First-principles data

Mn5FeSi2 (Amm2) | DFT (r2SCAN) | unit-cell volume (Z = 2) 200.4 Å³
Mg2CoF6 (R3) | r2SCAN+U | volume of the unit cell (hexagonal axes) 323.2 Å³ | number of atoms in the cell 27
Ba3YBi2O9 (P-3m1) | DFT (r2SCAN) | conventional cell volume 243.5 Å³ | number of formula units Z 1
fcc Sr | vdW-DF2 | conventional cell volume 217.5 Å³ | number of atoms in the cell 4 | volume per atom 54.38 Å³